## InNb$_8$Hf$_4$Si$_{12}$Sb$_8$Te$_4$ (Cmmm)
r2SCAN+rVV10 results
computed energy gap: 0.0 eV

## Zn$_2$CaPI$_3$ (Pm)
optB86b-vdW results
computed energy gap: 2.3 eV